r²SCAN gives NaSrNi2N2 in P-4m2, no. 115 a unit cell volume (Z = 1) of 91.68 Å³ and a volume per atom of 15.28 Å³. r²SCAN gives CsKPtH2 in R3m, no. 160 a unit-cell volume (hexagonal axes, 15 atoms) of 434.3 Å³. PET-MAD-S 1.6 (machine-learned potential) predicts that GaAlN2 in P3m1, no. 156 has a unit-cell volume (4 atoms) of 43.62 Å³. r2SCAN+U gives CrAs2O7 in C2/c a unit cell volume (40 atoms) of 371.2 Å³. PET-MAD-S 1.6 (machine-learned potential) predicts that Ba4GeP in P4/mmm, no. 123 has a volume of the conventional unit cell of 239.6 Å³ and a number of atoms in the cell of 6. r²SCAN gives Pt2WO5 in C2/m, no. 12 a cell volume V of 416.0 Å³ and a number of formula units Z of 4. r2SCAN+U predicts that Ba3Mn2NbO9 in C2/m, no. 12 has a cell volume (30 atoms) of 386.4 Å³. HISS gives Zr8AgAuIn2 in C2/m, no. 12 a volume of the conventional unit cell (Z = 2) of 524.3 Å³. PBE gives Be2Zn3Se2Te3 in Cm a cell volume of 489.2 Å³, a number of atoms in the cell of 20 and a volume per atom of 24.46 Å³. PET-MAD-S 1.6 (machine-learned potential) gives Ir3Rh5Sn4 in Pm, no. 6 a conventional cell volume (Z = 1) of 190.1 Å³ and a volume per atom of 15.84 Å³. PBEsol gives zvyagintsevite (Pd3Pb) a conventional cell volume (4 atoms) of 65.80 Å³ and a volume per atom of 16.45 Å³. PBEsol gives Mg4ZnSTe2Se2 in P1 a unit-cell volume of 270.8 Å³ and a number of atoms in the cell of 10. r²SCAN predicts that Mn6Si2B in P-62m, no. 189 has a unit-cell volume of 107.5 Å³ and a number of formula units Z of 1. PW91 gives Tl2Te5 in I4/m, no. 87 a cell volume V (Z = 2) of 508.4 Å³ and a volume per atom of 36.31 Å³. r2SCAN+rVV10 predicts that BaPbCdO2Br2 in Cm, no. 8 has a volume of the conventional unit cell (14 atoms) of 336.9 Å³. r²SCAN predicts that cubic BAs has a unit-cell volume of 109.7 Å³ and a number of formula units Z of 4. MACE-MPA-0 (machine-learned potential) predicts that SrMg5P4 in P-3m1 has a volume of the unit cell of 213.3 Å³ and a number of atoms in the cell of 10. r2SCAN+rVV10 gives K5SrNbP4 in Cc, no. 9 a unit cell volume of 1353 Å³ and a number of atoms in the cell of 44. MACE-MPA-0+D3(BJ) (machine-learned potential) gives SnZrBr6 in C2/m, no. 12 a unit cell volume (Z = 2) of 534.1 Å³. r²SCAN predicts that YMnCo4 in P63mc has a conventional cell volume of 167.5 Å³ and a number of formula units Z of 2. PBEsol gives CaTi2Ir3 in P4/mmm, no. 123 a unit cell volume (Z = 1) of 97.07 Å³ and a volume per atom of 16.18 Å³. r²SCAN gives Cr2GeSe4 in Pnma, no. 62 a volume of the conventional unit cell (Z = 4) of 616.0 Å³. PBE gives Y8Ge3I8 in R-3m a unit cell volume (hexagonal axes) of 2101 Å³, a number of formula units Z of 3 and a volume per atom of 36.86 Å³. LDA predicts that LiNbO3-type ZnGeO3 in R3c has a volume of the conventional unit cell (hexagonal axes, Z = 6) of 278.0 Å³ and a volume per atom of 9.267 Å³. r²SCAN gives Mn2CuGe in P4/mmm a cell volume of 54.80 Å³, a number of atoms in the cell of 4 and a volume per atom of 13.70 Å³. r2SCAN+rVV10 predicts that LaFe2P2 in I4/mmm, no. 139 has a volume of the conventional unit cell (10 atoms) of 166.8 Å³. PBEsol predicts that MgHg4S2Se3 in R3m, no. 160 has a cell volume V (hexagonal axes, 30 atoms) of 809.2 Å³ and a volume per atom of 26.97 Å³. PBEsol gives PbSrTi2O6 in Fm-3m, no. 225 a conventional cell volume (40 atoms) of 479.8 Å³. LDA gives Cs2Pb2Cl3IBr2 in Pmm2, no. 25 a unit cell volume of 372.1 Å³ and a number of formula units Z of 1. PBEsol gives ScInN2 in R-3m, no. 166 a unit cell volume (hexagonal axes) of 144.1 Å³ and a number of formula units Z of 3. r2SCAN+rVV10 gives YCBr in C2/m, no. 12 a unit cell volume (Z = 4) of 257.3 Å³ and a volume per atom of 21.44 Å³. MACE-MPA-0 (machine-learned potential) predicts that Na6AuAgO4 in Cmmm, no. 65 has a unit-cell volume (48 atoms) of 891.6 Å³.